Simulation summary

At the r²SCAN level, NiIr4CuGa2 (P4/mmm) shows a ΔH_f of -0.20 eV/atom.

At the r²SCAN level, Ca(OH)Cl (P63mc) shows a vibrational free energy at 50 K of 109 meV atom⁻¹, a vibrational free energy at 100 K of 107 meV atom⁻¹, a vibrational free energy at 200 K of 96 meV atom⁻¹, a vibrational free energy at 298 K of 76 meV atom⁻¹, a vibrational free energy at 600 K of -17 meV atom⁻¹ and a vibrational free energy at 1000 K of -193 meV atom⁻¹.

At the r²SCAN level, BeMnO2 (I-42d) (constrained to the BeMgO2 lattice) shows a Hill shear modulus of 63.77 GPa, an E_VRH of 173.8 GPa, a single-crystal elastic constant C11 of 303.8 GPa, a single-crystal elastic constant C12 of 192.2 GPa, a single-crystal elastic constant C13 of 186.8 GPa and a single-crystal elastic constant C33 of 214.5 GPa.

According to r²SCAN with the gap of HSE06, with independent particles, Ag2Ge2Sb2Se5S (Pc) has a maximum refractive index over all polarization directions at a wavelength of 1550 nm of 3.73.